Simulation summary

Calculations on HgIn2S4 (space group Fd-3m) with r2SCAN yield a one-dimensional rms displacement of Hg atoms at 0 K of 0.043 Å, a one-dimensional rms displacement of In atoms at 0 K of 0.042 Å and a one-dimensional rms displacement of S atoms at 0 K of 0.051 Å.